Calculated properties

| compound | symmetry | system | method | result |
|---|---|---|---|---|
| Ni3Pt4Sb | I4/mmm | 121Sb Mössbauer spectrum | r²SCAN | Sb IS vs. InSb 1.93 mm/s; Sb quadrupole interaction eQV_zz 0.52 mm/s; principal component of the electric field gradient at the antimony site -1.18 ×10²¹ V/m²; asymmetry parameter η of the Sb EFG tensor 0.00 |
| ThRhSb | F-43m | 121Sb Mössbauer spectrum | r2SCAN+rVV10 | Sb IS vs. InSb 1.37 mm/s; Sb quadrupole interaction eQV_zz 0.00 mm/s |